Calculated properties

compound, space group, theory, V/N [Å^3/atom]
Al3 Co1 Ni1 Ru1, "P4mm, #99", PBEsol, 12.1